First-principles data

lacunar spinel GaV4S8 (F-43m) | DFT (PBE) | magnetic moment 5.00 μB/formula unit
L12 Fe3Ga | r2SCAN+rVV10 | magnetic moment 7.19 μB/formula unit
TaCl3 (C2/m) | r2SCAN+D3 | magnetic moment 0.00 μB/formula unit
beta-K2Hg3Ge2S8 | r2SCAN+rVV10 | magnetic moment 0.00 μB/formula unit
L12-ordered Ni3Co | hybrid DFT (HSE06) | magnetic moment 4.32 μB/formula unit
Co6PdNi (Pmm2) | DFT (r2SCAN) (remark: another spin order may be lower) | magnetic moment 11.93 μB/formula unit
Fe4HfMnO8 (F-43m) | DFT (LDA) (remark: not the ground state) | magnetic moment 20.98 μB/formula unit
Cr3Fe3Ge2 (R32) | DFT (PBEsol) (remark: another spin order may be lower) | magnetic moment 2.98 μB/formula unit
MnCu14Ge (P4/mmm) | hybrid DFT (HSE06) (remark: another spin order may be lower) | magnetic moment 4.56 μB/formula unit
CaO2 (Pa-3) | hybrid DFT (HSE06) | magnetic moment 0.00 μB/formula unit
Ga2Nb3O8 (Cm) | DFT (r2SCAN) | magnetic moment 1.00 μB/formula unit
NaFe11O16 (C2) | r2SCAN+U | magnetic moment 23.00 μB/formula unit